Q: What does r²SCAN give for HfTi$_{2}$Nb$_{3}$ [P$\bar{1}$]?
A: The resistivity times mean free path along worst axis is 14.1 ×10⁻¹⁶ Ω m².

Q: What does r²SCAN give for Sr$_{2}$LaY [P4mm]?
A: The resistivity times mean free path along worst axis is 215 ×10⁻¹⁶ Ω m² and the spin polarisation of current is -14 %.

Task: estimate the r²SCAN result for Ca2Pt2Si3 [Cmcm].
Answer: resistivity times mean free path along worst axis 39.8 ×10⁻¹⁶ Ω m²

Q: What does r2SCAN+U give for Pu$_{2}$BrCl$_{4}$ [R$\bar{3}$m]?
A: The resistivity times mean free path along worst axis is 193 ×10⁻¹⁶ Ω m² and the spin polarisation of current is 100 %.

Task: estimate the r²SCAN result for Mg$_{3}$Pt$_{4}$Sn [I4/mmm].
Answer: resistivity times mean free path along worst axis 18.2 ×10⁻¹⁶ Ω m²

Q: What does r²SCAN give for Pt$_{2}$Cu$_{3}$ [R$\bar{3}$m]?
A: The resistivity times mean free path along worst axis is 14.4 ×10⁻¹⁶ Ω m².

Q: What does r²SCAN give for Mg$_{4}$Ni$_{3}$Pd [R$\bar{3}$m]?
A: The resistivity times mean free path along worst axis is 11.6 ×10⁻¹⁶ Ω m² and the spin polarisation of current is 46 %.

Q: What does r²SCAN give for MgNi2PdN [P4/mmm]?
A: The resistivity times mean free path along worst axis is 26.2 ×10⁻¹⁶ Ω m².

Task: estimate the r²SCAN result for YMg2S3 [P-3m1].
Answer: resistivity times mean free path along worst axis 219 ×10⁻¹⁶ Ω m²

Task: estimate the r2SCAN+rVV10 result for Sr$_{2}$InGeSe$_{5}$ [Cmc2$_{1}$].
Answer: resistivity times mean free path along worst axis 600 ×10⁻¹⁶ Ω m²

Q: What does r²SCAN give for Pd$_{5}$Ag$_{2}$Bi$_{2}$ [C2/m]?
A: The resistivity times mean free path along worst axis is 13.9 ×10⁻¹⁶ Ω m².

Task: estimate the r²SCAN result for VMo$_{2}$Al [P4$_{2}$/mmc].
Answer: resistivity times mean free path along worst axis 24.2 ×10⁻¹⁶ Ω m²

Q: What does r²SCAN give for Mg$_{2}$MnAl$_{3}$ [Cmcm]?
A: The resistivity times mean free path along worst axis is 39.8 ×10⁻¹⁶ Ω m².

Task: estimate the r²SCAN result for ScCoSi$_{2}$ [Cmcm].
Answer: resistivity times mean free path along worst axis 31.7 ×10⁻¹⁶ Ω m²

Q: What does r²SCAN give for Sc$_{4}$PdSnO [Cmcm]?
A: The resistivity times mean free path along worst axis is 91.7 ×10⁻¹⁶ Ω m².

Task: estimate the r2SCAN+rVV10 result for Ag3SnTe3 [R-3].
Answer: resistivity times mean free path along worst axis 84.6 ×10⁻¹⁶ Ω m²

Task: estimate the r²SCAN result for Mg$_{5}$AuGa$_{2}$ [Pbam].
Answer: resistivity times mean free path along worst axis 15.4 ×10⁻¹⁶ Ω m²

Task: estimate the r²SCAN result for Zr$_{2}$AuAl$_{2}$ [C2/m].
Answer: resistivity times mean free path along worst axis 28.3 ×10⁻¹⁶ Ω m²

Q: What does r²SCAN give for Au$_{8}$InSi$_{2}$ [C2/m]?
A: The resistivity times mean free path along worst axis is 18.2 ×10⁻¹⁶ Ω m².

Task: estimate the r²SCAN result for SrMg2In9 [P4/mmm].
Answer: resistivity times mean free path along worst axis 14.5 ×10⁻¹⁶ Ω m²

Q: What does r²SCAN give for Fe3Rh3Si2 [R3m]?
A: The resistivity times mean free path along worst axis is 20.3 ×10⁻¹⁶ Ω m² and the spin polarisation of current is 95 %.

Task: estimate the r²SCAN result for RhPd3B2 [Pm].
Answer: resistivity times mean free path along worst axis 27.9 ×10⁻¹⁶ Ω m²

Task: estimate the r²SCAN result for Sc$_{8}$Ga$_{2}$Al [Immm].
Answer: resistivity times mean free path along worst axis 74.4 ×10⁻¹⁶ Ω m²

Q: What does r2SCAN+U give for MgW$_{4}$O$_{12}$ [P1]?
A: The resistivity times mean free path along worst axis is 73.9 ×10⁻¹⁶ Ω m² and the spin polarisation of current is 35 %.

Q: What does r²SCAN give for Y$_{3}$Mg$_{2}$Pd$_{3}$In [Amm2]?
A: The resistivity times mean free path along worst axis is 32.6 ×10⁻¹⁶ Ω m².

Task: estimate the r²SCAN result for Zr4PdZn3 [P4/mmm].
Answer: resistivity times mean free path along worst axis 40.0 ×10⁻¹⁶ Ω m² and spin polarisation of current 4 %

Q: What does r²SCAN give for Sr2RuAuN [P4/mmm]?
A: The resistivity times mean free path along worst axis is 56.0 ×10⁻¹⁶ Ω m².

Task: estimate the r²SCAN result for La6FePd2 [P21/c].
Answer: resistivity times mean free path along worst axis 35.5 ×10⁻¹⁶ Ω m² and spin polarisation of current 9 %

Task: estimate the r²SCAN result for FeRh$_{2}$Pt [Pmm2].
Answer: resistivity times mean free path along worst axis 10.4 ×10⁻¹⁶ Ω m² and spin polarisation of current 1 %

Q: What does r²SCAN give for Sr$_{4}$Cu$_{3}$Zn [Pmm2]?
A: The resistivity times mean free path along worst axis is 31.9 ×10⁻¹⁶ Ω m².

Task: estimate the r²SCAN result for HfNi$_{3}$Zn$_{9}$ [C2/m].
Answer: resistivity times mean free path along worst axis 18.8 ×10⁻¹⁶ Ω m²

Q: What does r²SCAN give for Sr$_{2}$Ag$_{3}$Sn$_{5}$ [Ibam]?
A: The resistivity times mean free path along worst axis is 112 ×10⁻¹⁶ Ω m².